Compound  Symmetry  Case  expt.  Method  Remark  Effective mass of electrons [m_e]
cubic antiperovskite K3AuO  -  -  -  DFT (PBEsol)  -  0.34
Hg2WO4  P2/c  -  -  r²SCAN+rVV10  -  0.65
O3-NaScO2  R-3m  (0001) in-plane biaxial strain of +1%  -  DFT (PBE)  -  1.19
rock-salt BaSe  Fm-3m  -  -  PBEsol+SOC  -  0.38
Ag4(PO4)I  P21/m  -  -  r2SCAN meta-GGA  -  0.33
Cs2SnBrCl5  I4mm  -  -  DFT-LDA  -  0.39
fluorite CdF2  Fm-3m  at 6 GPa  CdF2 (Fm-3m) at ambient pressure: electron mass = 0.4 m_e  DFT (PBEsol)  -  0.37
B3 BeTe  -  uniaxial [111] strain of +2%  -  mBJ  -  0.41
Mo2SeS3  -  two-dimensional crystal, ε_xx = +2.4%, other strain components zero, x ∥ shortest lattice vector  -  DFT-LDA  -  0.45
CuSi2P3  Cc  -  -  r2SCAN meta-GGA  -  0.38
ilmenite CdSnO3  R-3  -  -  r2SCAN meta-GGA  -  0.21
Sr4Bi2O  I4/mmm  -  -  r²SCAN+rVV10  -  0.26
GaAlN2  R-3m  on the lattice of InAlN2  -  r2SCAN meta-GGA  -  0.29
zinc-blende SiGe  -  pressurized to 2 GPa  -  optB86b-vdW  -  0.27
Tl2PbHfS4  C2/c  -  -  r²SCAN+rVV10  -  0.32
ScAlGaN3  P3m1  -  -  LAK  -  0.53
MgCdSn2O6  R3  -  -  r2SCAN meta-GGA  -  0.26
LuAuO2  R-3m  -  -  r2SCAN meta-GGA  -  0.64
rock-salt NaF  Fm-3m  pressurized to 4.5 GPa  -  mBJ  -  0.68
HfPdSi  F-43m  -  -  r2SCAN meta-GGA  -  0.68
NaTaN2  R-3m  -0.8% biaxial strain in the (11-20) plane  -  rev-vdW-DF2  doubtful  0.62
cubic perovskite CsHgF3  Pm-3m  -  -  LDA+SOC  -  0.31
LiScS2  R-3m  at 4 GPa  -  DFT (PBEsol)  -  0.47
TlSbO3  R-3  -  -  r2SCAN meta-GGA  -  0.52